{"compound": "SnMnBiO6 (100) surface", "space_group": "P42nm, tetragonal", "system": "O termination above 2 O, BiMnSn, 2 O, O, O, 2 O, BiMnSn and 2 O", "method": "DFT (r2SCAN)", "Δz of surface O (positive away from the slab center) [Å]": 0.10}
{"compound": "monoclinic fergusonite-type NbHoO4", "method": "DFT (r2SCAN)", "elastic modulus c44 [GPa]": 57.8, "elastic modulus c55 [GPa]": 89.9, "elastic modulus c66 [GPa]": 57.9, "elastic modulus c15 [GPa]": 27.0, "elastic modulus c25 [GPa]": -3.4, "elastic modulus c35 [GPa]": -26.7}
{"compound": "Hf2CuAuGa2", "space_group": "P3m1", "method": "hybrid DFT (HSE06)", "calculated E_gap [eV]": 0.00}
{"compound": "Re3Na2S6", "space_group": "C2/c, monoclinic", "method": "DFT (r2SCAN)", "calculated direct band gap with SOC [eV]": 1.65}
{"compound": "Rh2MnS4", "space_group": "Fd-3m, cubic", "system": "for T = 300 K", "method": "DFT (r2SCAN)", "percentage ratio of third-order to harmonic forces under classical thermal sampling": 15, "percent 4-phonon contribution to τ⁻¹ of heat-carrying phonons": 4, "100 × κ_C/(κ_P + κ_C)": 1}
{"compound": "ordered FrI0.5Cl0.5", "space_group": "R-3m, rhombohedral", "method": "r2SCAN+rVV10", "main component V_zz of the EFG tensor at Cl [×10²¹ V/m²]": -0.45, "chlorine electric field gradient (EFG) asymmetry parameter": 0.00, "abs(C_Q) for Cl [MHz]": 0.889, "frequency of the uppermost Cl NQR line [MHz]": 0.445}
{"compound": "NpCs2F6", "space_group": "P-3m1, trigonal", "method": "r2SCAN+U", "magnetization M [Bohr magnetons per atom]": 0.33}
{"compound": "Cs2As2OF10", "space_group": "P21/m, monoclinic", "method": "DFT (r2SCAN)", "electron effective mass [mₑ]": 0.99}
{"compound": "CoInTiS3", "space_group": "P21/m", "method": "r2SCAN and PBEsol+U", "static dielectric constant κ": 31.8}
{"compound": "AuCuCa", "space_group": "P-6m2, hexagonal", "method": "DFT (r2SCAN)", "unscreened intraband plasma energy [eV]": 5.91, "minimum Drude plasma frequency over polarization directions [eV]": 4.79, "lowest-energy plasmon [eV]": 7.64, "plasmonic FOM (−Re ε/Im ε) at 633 nm": 0.99, "solar absorptance at zero transmittance [%]": 37}
{"compound": "ordered OsAl1.5Ga0.5", "space_group": "C2, monoclinic", "method": "WC", "electron effective mass [mₑ]": 0.54}
{"compound": "Ti2BaF10", "space_group": "C2/c, monoclinic", "method": "DFT (r2SCAN)", "phonon cut-off frequency ν_max [cm-1]": 740, "highest LO phonon frequency at Γ [cm-1]": 740, "average phonon frequency ⟨ω⟩ [cm-1]": 300, "Debye temperature from the mean phonon frequency [K]": 575, "largest phonon DOS gap [cm-1]": 0, "vibrational zero-point energy [meV per atom]": 55.8}
{"compound": "ordered Ni3As0.5P0.5", "space_group": "Amm2, orthorhombic", "method": "DFT (r2SCAN)", "reflectivity (450 nm) [%]": 46, "reflectivity (550 nm) [%]": 50, "reflectivity (633 nm) [%]": 54, "reflectivity (650 nm) [%]": 54}
{"compound": "CoNb2 (101) surface", "space_group": "I4/mcm, tetragonal", "system": "9.6 Å thin film", "method": "DFT (r2SCAN)", "calculated E_gap [eV]": 0.00}
{"compound": "Rh9Zr2Sc", "space_group": "P4/mmm, tetragonal", "method": "DFT (r2SCAN)", "shear modulus [GPa]": 109, "Young modulus [GPa]": 281, "Poisson's ratio ν": 0.29, "ρ [g/cc]": 10.6, "bulk modulus B [GPa]": 221, "elastic anisotropy (universal index)": 0.54}
{"compound": "FeMn5Ge3", "space_group": "P63/mcm, hexagonal", "method": "DFT (r2SCAN)", "formation energy from the elements [eV per atom]": -0.10}